Computed values

At the PBEsol level, Mg2SiO4 [Fd-3m] (+1.6% biaxial strain in the (001) plane) shows a lowest optical phonon at the zone centre (negative if imaginary) of 180.4 cm⁻¹, a mean lattice thermal conductivity at 300 K of 24.14 W/(m K), a lattice thermal conductivity across the c axis at 300 K of 22.95 W/(m K), a lattice thermal conductivity along the c axis at 300 K of 26.52 W/(m K) and a mean lattice thermal conductivity at 300 K with a single isotope of each element of 24.75 W/(m K). Experiment gives unstrained Mg2SiO4 (Pnma) a thermal conductivity of 0.034 W/(cm K) (ceramic, 298 K, sintered, bulk density 2.8 g/cm3). Experiment gives unstrained Mg2SiO4 (forsterite, Pnma) a thermal conductivity of 3.3 W/(m K) (ceramic) and a thermal conductivity of 5.03 W/(m K) (293 K). At the PBEsol level, wurtzite GaP [P63mc] shows a lowest optical phonon at the zone centre (negative if imaginary) of 73.22 cm⁻¹, a mean lattice thermal conductivity at 300 K of 107.7 W/(m K), a lattice thermal conductivity across the c axis at 300 K of 109.9 W/(m K), a lattice thermal conductivity along the c axis at 300 K of 103.2 W/(m K) and a mean lattice thermal conductivity at 300 K with a single isotope of each element of 119.3 W/(m K). In experiments on GaP (cubic, F-43m), the thermal conductivity is 0.77 W/(cm K) (300 K). In experiments on GaP (zincblende, F-43m), the thermal conductivity is 77 W/(m K) (298 K).